We ran r²SCAN on TiV47Ga15BC16 (Pm) and found that its K_0 is 198 GPa.
We ran r²SCAN on Fr2Pb(NO3)2Cl2 (I41/amd) and found that its mean Fr Bader volume is 41.4 Å³, its mean Pb Bader volume is 22.3 Å³, its mean N Bader volume is 5.5 Å³, its mean Cl Bader volume is 32.7 Å³ and its mean O Bader volume is 15.8 Å³.
We ran B3LYP on uranium diarsenide (P4/nmm) and found that its formation energy is -1.06 eV atom⁻¹. As measured, it has a formation enthalpy of -251 kJ/mol (298 K).
We ran r2SCAN with HSE06 band edges on the MoRh3/SiGe(100) contact (remark: this method failed its lab check) and found that its E_c − E_F at the interface is 0.78 eV and its E_F − E_v at the interface is 0.26 eV.
When Zr2Ru6B (Fm-3m) is calculated with r²SCAN, the shortest Ru–B bond length is 2.10 Å and the shortest Zr–Ru bond length is 2.84 Å.
We ran r²SCAN on Mn2Ga2Sn (C2/m) and found that its net spin moment is 0.00 μB/atom.
We ran r²SCAN on Sr2CuAg3 (Fmmm) and found that its electric field gradient V_zz at Cu is 3.83 ×10²¹ V/m², its Cu quadrupolar asymmetry parameter η_Q is 0.01, its Cu NQCC (absolute value) is 20.4 MHz and its highest NQR transition frequency for Cu is 10.2 MHz.
We ran r²SCAN on Cd2Zn4TeSSe4 (P1) and found that its hole effective mass (harmonic mean over directions) is 0.290 m_e, its Hill-averaged shear modulus G_H is 23.84 GPa, its VRH Young's modulus is 63.00 GPa, its Γ-point frequency of the computational cell's topmost phonon branch is 282.8 cm⁻¹, its alloy formation enthalpy from the Cm parent compounds CdZn2SSe2 and CdZn2TeSe2 is 7.198 meV per atom and its ν_H is 0.321.
We ran rev-vdW-DF2 on CaPdTe (P-6m2) (remark: without LO-TO splitting) and found that its highest phonon wavenumber at q = 0 (without LO–TO splitting) is 180 cm⁻¹.
When ScHf (R-3m) is calculated with r²SCAN, the atomic volume is 23.5 Å3/atom.
When BaSr3Ca9 (Cc) is calculated with r²SCAN, the atomic volume is 48.1 Å3/atom.
We ran r²SCAN on ordered CuIn0.5Al1.5 (P-4m2) and found that its R(450 nm) is 70 %, its R(550 nm) is 48 %, its R(633 nm) is 36 % and its R(650 nm) is 37 %.
When Dy5V2O12 (P-1) is calculated with r2SCAN+U, the atomic volume is 12.7 Å3/atom.
We ran r²SCAN on ScCu2Sn2 (I4/mmm) and found that its Sc 3d partial density of states at the Fermi level per eV per Sc atom is 0.70, its Cu 3d partial density of states at the Fermi level per eV per Cu atom is 0.056, its Sn 5s partial density of states at the Fermi level per eV per Sn atom is 0.016 and its Sn 5p partial density of states at the Fermi level per eV per Sn atom is 0.19.
We ran r2SCAN+rVV10 on indium(III) selenide (I41/amd) and found that its energy above the hull (EAH) is 0.0 meV per atom, its cohesive energy (E_coh) is 3.35 eV atom⁻¹ and its mass per unit volume is 5.71 g cm⁻³. As measured, In2Se3 (phase not stated) has a cohesive energy of 3.05 eV per atom (heats of formation). As measured, In2Se3 (α) has a density of 5.77 g/cm³ (X-ray density).
When AgZr4Se8 (R-3m) is calculated with r2SCAN+rVV10 (remark: metallic, and in good metals electrons carry most of the heat), the bulk/shear modulus ratio is 2.21, the longitudinal sound velocity v_L is 3.48 km/s, the transverse speed of sound is 1.85 km/s, the average acoustic velocity is 2.06 km/s, the Debye temperature is 209 K and the minimum phonon thermal conductivity is 0.46 W/(m·K).